[r²SCAN + spin-orbit coupling] Zn₂GeSiN₄ (space group No. 4), holes: Seebeck coefficient at 900 K (doping 1e+18 per cm³) = 852 μV/K, Seebeck coefficient at 900 K (doping 1e+19 per cm³) = 654 μV/K, Seebeck coefficient at 900 K (doping 1e+20 per cm³) = 455 μV/K, Seebeck coefficient at 900 K (doping 1e+21 per cm³) = 259 μV/K
[HSE06 + spin-orbit coupling] CsCl-type AgF, holes: Seebeck coefficient at 900 K (doping 1e+18 per cm³) = 700 μV/K, Seebeck coefficient at 900 K (doping 1e+19 per cm³) = 701 μV/K, Seebeck coefficient at 900 K (doping 1e+20 per cm³) = 506 μV/K, Seebeck coefficient at 900 K (doping 1e+21 per cm³) = 311 μV/K